I4₁/amd terbium phosphate (100)/P6₃/mmc gallium(II) sulfide (0001) was studied in r2SCAN+rVV10 with HSE06 band edges (remark: 4f levels left out), where its VBO (TbPO₄ − GaS) equals -2.45 eV and its CBO (TbPO₄ − GaS) equals 3.18 eV.
C₁₂H₁₂BF₂N₃O (space group P-1) was studied in r2SCAN+rVV10, where its ⟨V_Bader⟩(C) equals 9.2 Å^3, its ⟨V_Bader⟩(H) equals 6.3 Å^3, its ⟨V_Bader⟩(B) equals 1.1 Å^3, its ⟨V_Bader⟩(O) equals 15.1 Å^3, its ⟨V_Bader⟩(N) equals 14.2 Å^3 and its ⟨V_Bader⟩(F) equals 15.0 Å^3.
Within r2SCAN+rVV10, ordered Sr₃BiAs₀.₅P₀.₅(10-1) surface (space group P2₁/c) (terminated by 2 Sr, with Sr beneath) is found to have an energy of filled surface states above the top of the valence band of 0.15 eV and a mean in-plane tensile surface stress of 0.1 N/m.
Within r2SCAN + SOC, Ta2CrB2 (space group P4/mbm) (remark: The undoped crystal's own electrons and holes change the coefficient by 10 μV/K or more up to 10²¹ per cm³ at 300 K, up to 10²¹ at 600 K and up to 10²¹ at 900 K, and the second set's often at heavier doping and lower temperature too. Those values hang on the overlap, and on giving electrons and holes the same relaxation time. r2SCAN can close a real gap) is found to have an undoped Seebeck coefficient at 300 K of 5 uV/K, an undoped Seebeck coefficient at 600 K of 5 uV/K and an undoped Seebeck coefficient at 900 K of 2 uV/K.
Within r²SCAN, Mg3Hf2Ni2 (space group Cmmm) is found to have a bulk elastic modulus of 71 GPa.
Within HSE06, Be4 O7 Se1 (space group F-43m) (using the Be₄TeO₇ cell parameters) is found to have a calculated minimum vertical band gap of 1.506 eV.
Within HSE06, thortveitite-type Mn₂P₂O₇ (structure relaxed with r2SCAN+D4) (remark: on the structure from r²SCAN+D4, of the electrons alone, at long wavelengths) is found to have a refractive index (RI) of 1.71 and a birefringence of 0.0267. As measured, Mn2P2O7 (C2/m) has a refractive index of 1.695 (at 589 nm).
Within LDA, the Sr-Zr-Au-Zn compound SrZrAu₂Zn₂ (space group P-3m1) is found to have a heat of formation of -0.56 eV atom⁻¹.
Al2SbAs (space group P-4m2) (1 + 1 superlattice) was studied in RPA@r2SCAN, where its heat of formation equals -0.47 eV atom⁻¹.
Within r²SCAN, Sr2RhZn2 (space group C2/m) is found to have a N_4d(E_F) of Sr in states/(eV·Sr atom) of 0.51, a N_4d(E_F) of Rh in states/(eV·Rh atom) of 0.35 and a N_3d(E_F) of Zn in states/(eV·Zn atom) of 0.007.
Fm-3m BaF2(110) on C2/m AlNbO4(110) was studied in r2SCAN+rVV10, where its work of separation W_sep equals 1.00 J m⁻², its shortest nearest-neighbour distance across the interface equals 1.82 Å and its interface dipole potential step ΔV equals -2.44 eV.
Within PBEsol, K2CdGeTe4 (space group I-4) is found to have a heat of formation of -0.52 eV atom⁻¹.
Sr2SnSe3 (space group Immm) was studied in r2SCAN+rVV10 shifted to the HSE06 gap, where its calculated blueshift of the absorption onset from the bandgap equals 0.11 eV, its absorption threshold for vertical transitions at α = 10 μm⁻¹ equals 1.96 eV and its η_max of an ideal 0.5 μm thick solar cell (direct transitions only) equals 22.5 %.
Within r²SCAN, the La-Mg compound La₄Mg (space group I4/mmm) is found to have a heat of formation of -0.07 eV atom⁻¹.
the Mg-Cu-Ga compound MgCuGa (space group Pnma) was studied in r²SCAN, where its interband imaginary permittivity ε″ at 0.5 eV equals 74, its interband imaginary permittivity ε″ at 0.75 eV equals 71, its interband imaginary permittivity ε″ at 1 eV equals 58, its interband imaginary permittivity ε″ at 1.25 eV equals 40, its interband imaginary permittivity ε″ at 1.5 eV equals 32 and its interband imaginary permittivity ε″ at 2 eV equals 24.
Within r²SCAN, the Mg-Cu-Ga compound MgCuGa₂ (space group R3m) is found to have a bare conduction-electron plasma energy E_p of 7.00 eV, a minimum unscreened ħω_p over polarizations of 6.47 eV, a first (lowest) plasmon energy of 13.72 eV, a plasmonic quality factor −ε_1/ε_2 at 633 nm of 0.40, a solar absorptance at zero transmittance of 30 % and a T_vis of a 10 nm film of 17 %.
Al6 B1 Ga1 N8 (space group F-43m) (at 1.5 GPa) was studied in PBE0, where its calculated minimum vertical band gap equals 5.215 eV.
Within PBEsol, ScAlO3 (space group P21/m) (-1.5% biaxial strain in the (100) plane) is found to have a lowest zone-centre optic mode frequency (negative when imaginary) of 119.5 cm⁻¹, an average ε_∞ of 3.566 and a directionally averaged long-wavelength refractive index of 1.889.
Within r²SCAN, the Y-Fe-In compound Y₆FeIn₂ (space group P-62m) is found to have a C11 of 90.1 GPa, a C12 of 36.1 GPa, a C13 of 40.4 GPa, a C33 of 75.9 GPa and a C44 of 38.3 GPa.
cesium cobalt neptunium selenide (CsCoNpSe₃) (space group Cmcm) was studied in r2SCAN+rVV10, where its unsigned on-site spin magnetic moment (Co, w/ SOC) equals 1.99 μB and its unsigned on-site spin magnetic moment (Np, w/ SOC) equals 3.05 μB.
Within r2SCAN+rVV10, P-6m2 LiPd(10-10) deposited on F-43m beryllium telluride (110) (remark: this method failed a lab check: work of separation) is found to have a work of separation W_sep of 1.64 J m⁻².
Within r2SCAN + SOC, n-type conduction in Ag2 Mg1 Si1 Te4 (space group I-42m) (remark: The undoped crystal's own electrons and holes change the coefficient by 10 μV/K or more up to 10¹⁸ per cm³ at 900 K, and the second set's often at heavier doping and lower temperature too. Those values hang on the gap, and on giving electrons and holes the same relaxation time. r2SCAN usually makes a gap too narrow. HSE06 gives these bands a gap of 1.22 eV) is found to have a thermoelectric power (TEP) at 900 K with doping of 1e+18 per cubic centimetre of -525 uV/K, a thermoelectric power (TEP) at 900 K with doping of 1e+19 per cubic centimetre of -397 uV/K, a thermoelectric power (TEP) at 900 K with doping of 1e+20 per cubic centimetre of -226 uV/K and a thermoelectric power (TEP) at 900 K with doping of 1e+21 per cubic centimetre of -98 uV/K.
Within HSE06, the (001) surface of MnCo4Ge6 (space group I-42m) (4.3 Å film) (remark: doubtful: it includes the strain energy of another functional's geometry) is found to have a surface energy σ of 1.31 J m⁻².
Within r2SCAN, of the electrons alone, at long wavelengths, tantalum vanadium oxide (TaV₃O₁₀) (space group P4/n) is found to have a birefringence of 0.392 and a refractive index (RI) of 2.347.
Within r²SCAN, Ag2 Ba2 F2 Se1 Te1 (space group P4mm) is found to have a heat of formation of -2.23 eV atom⁻¹.
Na2Lu(CO3)(PO4) (space group P21/m) was studied in r²SCAN, where its hull distance equals 40 meV/atom, its cohesive energy (E_coh) equals 5.64 eV atom⁻¹ and its ρ equals 3.87 g/cm3.
ordered Mg₀.₅Zn₀.₅Se (space group P3m1) was studied in r²SCAN, where its r2SCAN band gap before spin-orbit correction equals 2.28 eV.
the vanadium digermanide/c-BN(001) contact was studied in r²SCAN, where its γ_int equals 3.90 J m⁻².
Within HSE06+D3(BJ), copper titanium telluride (Cu₂TiTe₃) (space group P2₁/m) (remark: doubtful: it includes the strain energy of another functional's geometry) is found to have a heat of formation of -0.44 eV atom⁻¹.
sodium silver palladium chloride (Na₂AgPdCl₆) (space group P1) was studied in r²SCAN, where its Ag 4d orbital occupancy per atom equals 9.8, its Ag 4d-band center vs. VBM (occupied states) equals -2.81 eV, its Pd 4d orbital occupancy per atom equals 8.5, its Pd 4d-band center vs. VBM (occupied states) equals -3.23 eV, its Cl 3p orbital occupancy per atom equals 5.5 and its Cl 3p-band center vs. VBM (occupied states) equals -2.90 eV.
Within r2SCAN+rVV10, P-3m1 titanium diselenide (0001) deposited on C2/m scandium disilicate (110) (remark: this method failed a lab check: work of separation) is found to have a work of separation W_sep of 0.271 J m⁻².
Within r2SCAN+rVV10, Mg4MnTe4Se (space group I-4) is found to have a calculated E_gap of 2.63 eV.